r2SCAN+rVV10 run on K2CaThSe4 (P2/m) finished: cell volume per atom = 30.2 Å^3/atom
r²SCAN run on CaYSe2 (R-3m) finished: product of resistivity and electron mean free path in the ab plane = 16.08 10⁻¹⁶ Ω m², product of resistivity and electron mean free path along the c direction = 26.55 10⁻¹⁶ Ω m²
r2SCAN+rVV10 run on SrLaAgTe3 (Pnma) finished: E_f = -1.49 eV atom⁻¹
r²SCAN run on ScZrSi (P4/nmm) finished: EFG Vzz (Sc) = -3.30 ×10²¹ V/m², EFG asymmetry (Sc) = 0.00, Sc quadrupolar coupling constant CQ (absolute value) = 17.5 MHz, highest Sc NQR frequency = 3.76 MHz, EFG Vzz (Zr) = -4.65 ×10²¹ V/m², EFG asymmetry (Zr) = 0.00
r2SCAN shifted to the HSE06 gap run on YGaF6 (Fm-3m) finished: refractive index in the long-wavelength limit = 1.38, high-frequency dielectric constant ε∞ = 1.91, index of refraction n for 589 nm light = 1.39, Abbe value = 97, direct absorption onset at α = 1 μm⁻¹ = 9.66 eV, computed onset–gap separation (E_onset − E_gap) = 0.63 eV
r²SCAN run on Ca2Pd2Pt2P3 (I-4m2) finished: bandgap calculated with spin–orbit coupling (SOC) = 0.00 eV
r²SCAN run on RhPS (P213) finished: energy above the convex hull = 17 meV/atom, cohesive energy = 4.78 eV atom⁻¹, density = 6.07 g/cc; vs expt.: RhPS (pyrite type): density = 6.14 g/cm³ (298 K, X-ray density)
r²SCAN run on YScCuGa (F-43m) finished: 11 component of the elastic stiffness tensor in Voigt notation = 128 GPa, 12 component of the elastic stiffness tensor in Voigt notation = 58.6 GPa, 44 component of the elastic stiffness tensor in Voigt notation = 44.5 GPa